K₂TlPO₄ [Imm2]
functional: DFT (PBEsol)
volume: 17 Å³ per atom

As in place of Si at the interface of SiO2 on Si(111), abrupt model, 1.95×10¹⁴ per cm²
functional: hybrid DFT (HSE06)
remark: energies inside the oxide are probably several eV too high; an idealized interface; this method failed its lab check
energy relative to the main interface site (in place of Si, in the interior of Si): 0.09 eV
energy relative to the main interface site (in place of Si, in the second atomic layer of Si): 0.00 eV
energy relative to the main interface site (in place of Si, in the interior of SiO2): 6.33 eV

CdSc2O4 [Pnma]
functional: DFT (r2SCAN)
formation energy: -3.1 eV per atom

Na₂AlH₅ [P4/mmm]
functional: DFT (r2SCAN)
hole mass (harmonic mean over directions): 0.927 m_e

Ca₄SiP [I4₁/amd]
functional: DFT (r2SCAN)
states at the Fermi level: 0.43 per eV per atom

Ta₂MoSeS₅ [Cm]
functional: r2SCAN+rVV10
states at Fermi level with spin-orbit coupling: 0.58 per eV per atom

Na2PdSe2 [Cmc21]
functional: DFT (r2SCAN)
largest Pockels coefficient: 4.07 pm/V
largest n3r: 99.0 pm/V
largest n3r over the permittivity along the field: 6.00 pm/V

Y₃PTe₂ [C2/m], (001)-oriented surface, terminated by a half layer of Te, with 3 Y beneath
functional: r2SCAN+rVV10
surface energy: 1.1 J/m²